With r2SCAN+rVV10, we obtain for Ba2HfSe3S [Immm] a gap slope with pressure of -30.2 meV/GPa, a computed gap slope with log volume of 1.73 eV, a computed least direct gap slope with log volume of 2.77 eV and a hydrostatic bulk modulus of 57.2 GPa.

With r2SCAN, we obtain for Pd3In2Ge [P6/mmm] (remark: without LO-TO splitting) a highest zone-center phonon of 263 cm⁻¹.